First-principles data

According to HSE06 hybrid DFT, a neutral In-on-Ag antisite defect in ordered Sc2AgIn0.5Al0.5 (R-3m) (32-atom cell, from the pure elements) (remark: doubtful: it includes the strain energy of another functional's geometry) has a defect formation enthalpy ΔHf of -0.2 eV.
At the r2SCAN meta-GGA level, a neutral missing Si atom in Ta2V3Si (P6_3/mmc) (Si-rich) (remark: ends as V on Si's site beside a vacancy of V) shows a defect formation enthalpy ΔHf of 3.9 eV.
At the DFT (PBEsol) level, a neutral missing Te atom in Sc8As3Te3Se (R-3m) (30-atom cell, from the pure elements) shows a defect formation enthalpy ΔHf of 3.3 eV.
According to r2SCAN meta-GGA, a neutral missing As atom in gamma-SrRh2As2 (As-rich) has a defect formation enthalpy ΔHf of 1.8 eV.
According to SevenNet-0 (machine-learned potential), a neutral Ge vacancy (next to 1 Ge and 3 Si) in SnGe4Si9 (R3m) (42-atom cell, from the pure elements) has a defect formation enthalpy ΔHf of 1.1 eV.
According to r2SCAN meta-GGA, a neutral missing Ba atom in Ba3Mo2O9 (R-3c) (Ba-rich) has a defect formation enthalpy ΔHf of 9.1 eV.
At the MACE-MPA-0 (machine-learned potential) level, a neutral Ta-on-Pd antisite defect in Ta2PdSe6 (C2/m) (45-atom cell, from the pure elements) (remark: doubtful: it includes the strain energy of another functional's geometry) shows a defect formation enthalpy ΔHf of 0.4 eV.
According to DFT (PBEsol), a neutral missing Zn atom (4-fold site) in Zr2Zn3 (P4/mbm) (30-atom cell, Zr-rich) has a defect formation enthalpy ΔHf of 1.9 eV.
At the HSE06 hybrid DFT level, a neutral C vacancy in Ti6C2NO3 (C2/m) (36-atom cell, from the pure elements) (remark: doubtful: it includes the strain energy of another functional's geometry) shows a defect formation enthalpy ΔHf of 2.8 eV.
At the r2SCAN meta-GGA level, a neutral missing Np atom in AcNpN3 (R-3c) (Np-rich) shows a defect formation enthalpy ΔHf of 9.2 eV.
At the r2SCAN meta-GGA level, a neutral missing Be atom in BeCdSn2P4 (I-4) (Be-rich) shows a defect formation enthalpy ΔHf of 3.1 eV.
According to HSE06 hybrid DFT, the neutral Mn self-interstitial in La2Zn3MnGe4 (P-4m2) (30-atom cell, from the pure elements) (remark: doubtful: it includes the strain energy of another functional's geometry) has a defect formation enthalpy ΔHf of 3.2 eV.
According to r2SCAN+rVV10, a neutral missing Ni atom in CoNi2 (Immm) (27-atom cell, Ni-rich) (remark: doubtful: it includes the strain energy of another functional's geometry) has a defect formation enthalpy ΔHf of 1.8 eV.
According to r2SCAN meta-GGA, a neutral N vacancy in Ti4CuN2 (Cmcm) (N-rich) has a defect formation enthalpy ΔHf of 4.5 eV.
According to AM05, a neutral lattice vacancy (site 3 of 4) in M-carbon (C) (32-atom cell, from the pure elements) (remark: doubtful: it includes the strain energy of another functional's geometry) has a defect formation enthalpy ΔHf of 6.0 eV.
At the MACE-MPA-0 (machine-learned potential) level, a neutral Ba vacancy (next to 8 Si and 4 Zn) in Ba2ZnSi3 (Fmmm) (24-atom cell, from the pure elements) shows a defect formation enthalpy ΔHf of 2.3 eV.
According to DFT (PBEsol), a neutral Li vacancy (12-fold site) in Li3PrSb2 (P-3m1) (36-atom cell, from the pure elements) (remark: doubtful) has a defect formation enthalpy ΔHf of 1.2 eV.
According to DFT (PBEsol), a neutral missing Zn atom (7-fold site) in Ba2Zn6Sn3 (P31m) (33-atom cell, from the pure elements) has a defect formation enthalpy ΔHf of 0.9 eV.
According to WC, the neutral Zn self-interstitial in BaZnGa (P-6m2) (24-atom cell, from the pure elements) (remark: doubtful: it includes the strain energy of another functional's geometry) has a defect formation enthalpy ΔHf of 0.3 eV.
According to r2SCAN+rVV10, a neutral missing Sn atom in a sheet of MgSnAt4 (36-atom cell, from the pure elements) (remark: doubtful: it includes the strain energy of another functional's geometry) has a defect formation enthalpy ΔHf of 1.8 eV.
According to WC, a neutral missing Ga atom (site 2 of 2) in InGa2Al3P6 (P3m1) (48-atom cell, from the pure elements) (remark: doubtful: it includes the strain energy of another functional's geometry) has a defect formation enthalpy ΔHf of 4.2 eV.
At the PET-OMat-S (machine-learned potential) level, a neutral missing S atom (site 1 of 10) in V3S5 (P1) (32-atom cell, V-rich) shows a defect formation enthalpy ΔHf of 1.2 eV.
According to r2SCAN meta-GGA, a neutral missing Ni atom in PrNiZn (P-62m) (site 2d at 1/3 2/3 0.5, Ni-rich) has a defect formation enthalpy ΔHf of 0.3 eV.
At the DFT-LDA level, a neutral Se-on-Hg antisite defect in ordered Cd0.5Hg0.5Se0.25Te0.75 (Amm2) (32-atom cell, from the pure elements) (remark: doubtful: it includes the strain energy of another functional's geometry) shows a defect formation enthalpy ΔHf of 1.4 eV.
According to r2SCAN meta-GGA, a neutral Zn vacancy in Mn2ZnC (P63/mmc) (32-atom cell, from the pure elements) has a defect formation enthalpy ΔHf of 1.8 eV.
At the r2SCAN meta-GGA level, a neutral O vacancy in Sr2GaSbO6 (I4/m) (site 8h at 0.22 0.28 0, O-rich) shows a defect formation enthalpy ΔHf of 4.0 eV.
At the DFT (PBEsol) level, the neutral In self-interstitial in Au12In3Bi (Amm2) (32-atom cell, from the pure elements) (remark: doubtful: the cell, or its vacuum, may be too small for this result) shows a defect formation enthalpy ΔHf of 1.8 eV.
At the MACE-MPA-0+D3(BJ) (machine-learned potential) level, the neutral Te self-interstitial in ordered W0.25Mo0.75S1.75Te0.25 (Pm) (24-atom cell, from the pure elements) (remark: doubtful: the cells may differ in a second way, such as a distortion that only some of them made, so their differences needn't come from the stated change) shows a defect formation enthalpy ΔHf of 2.4 eV.
According to DFT (PBEsol), a neutral Al-on-Y antisite defect in YPd2Al (P6_3/mmc) (32-atom cell, from the pure elements) has a defect formation enthalpy ΔHf of 1.3 eV.
At the r2SCAN+D3(BJ) level, a neutral missing Zn atom (site 3 of 4) in Mg2CdZn4O7 (R3m) (42-atom cell, from the pure elements) shows a defect formation enthalpy ΔHf of 6.2 eV.
According to DFT (PBEsol), a neutral Hf-on-Te antisite defect in Hf6PtTe2 (P31m) (27-atom cell, from the pure elements) has a defect formation enthalpy ΔHf of 2.4 eV.
According to HSE06 hybrid DFT, a neutral missing F atom in CaCrF6 (R-3) (32-atom cell, from the pure elements) (remark: doubtful: it includes the strain energy of another functional's geometry) has a defect formation enthalpy ΔHf of 2.6 eV.